Simulation summary

With r2SCAN with HSE06 band edges, we obtain for a titanium-for-tantalum substitution in LiNbO3-type lithium tantalate an unpaired electron count at charge +3 of 0.00, an unpaired electron count at charge +2 of 1, an unpaired electron count at charge +1 of 0.00, an unpaired electron count at charge -1 of 0.00 and an unpaired electron count at charge -2 of 1.

Calculations on Nb2Se [C2/m] with r2SCAN meta-GGA yield a phonon energy ħω below which 50% of the resistivity ρ(77 K) arises of 16 meV.